First-principles data

According to r2SCAN meta-GGA, Zr2Ta3Mo [R-3m] has an ε′(633 nm) of 4.2 and an imaginary part of the relative permittivity at 633 nm of 29.